MgIn2Si2O8 (#14) was studied in r2SCAN, where its formation energy equals -2.57 eV/atom.